Simulation summary

MACE-MPA-0 (machine-learned potential) run on Ba2PNbO6 (space group P4/mmm) (remark: doubtful: it relaxed to a cell whose proportions differ from the given one's by over 8%) finished: volume of the unit cell (Z = 1) = 148.5 Å³
PET-OMat-S (machine-learned potential) run on NiAs-type iron telluride finished: unit cell volume (Z = 2) = 76.26 Å³, volume per atom = 19.06 Å³
DFT (PBEsol) run on BaHfP2 (space group P4/nmm) finished: unit cell volume (Z = 2) = 218.3 Å³
DFT (r2SCAN) run on ReMnNb10 (space group I4/mmm) finished: conventional cell volume = 410.0 Å³, number of atoms in the cell = 24
DFT-LDA run on MgCdInBi (space group Pmmm) finished: unit cell volume = 96.21 Å³, number of formula units Z = 1
DFT (PBEsol) run on In3Ag8 (space group C2/m) finished: unit cell volume = 392.9 Å³, number of atoms in the cell = 22, volume per atom = 17.86 Å³
DFT (PBEsol) run on Sr2CuPdAl6 (space group Amm2) finished: cell volume = 403.1 Å³, number of formula units Z = 2
DFT (PBEsol) run on WV2TiN2 (space group Imm2) finished: unit cell volume (Z = 2) = 135.0 Å³, volume per atom = 11.25 Å³
DFT (r2SCAN) run on In2Se (indium(I) selenide) (space group R-3m) finished: unit cell volume (hexagonal axes, 18 atoms) = 495.0 Å³
DFT (PBEsol) run on Zn4MgS2O3 (space group Cm) finished: unit cell volume = 289.2 Å³, number of formula units Z = 2
DFT (r2SCAN) run on GaNiW6 (space group Pm-3) finished: unit-cell volume = 120.2 Å³, number of formula units Z = 1
PET-OMat-S (machine-learned potential) run on FeMo4 (space group I4/m) finished: unit cell volume = 150.2 Å³, number of formula units Z = 2, volume per atom = 15.02 Å³